First-principles data

Mg<sub>2</sub>Au<sub>4</sub>AgZn (P4/mmm, No. 123), indium incorporated on the magnesium sublattice (14-fold site), substitution level 1/8 by OFR2 (remark: doubtful: it includes the strain energy of another functional's geometry) → substitutional energy 0.75 eV
TaNi<sub>3</sub>Pd<sub>2</sub> (Cmmm, No. 65) by r2SCAN → bare plasma frequency ω<sub>pl</sub> 3.61 eV, rms Fermi velocity ⟨v_F²⟩^(1/2) 3.66 ×10⁵ m/s, resistivity–mean free path product (ρλ) 15.4 ×10⁻¹⁶ Ω m², ω<sub>p</sub>,min 2.89 eV, largest principal plasma frequency 4.08 eV, ρλ along the most favorable axis 12.3 ×10⁻¹⁶ Ω m²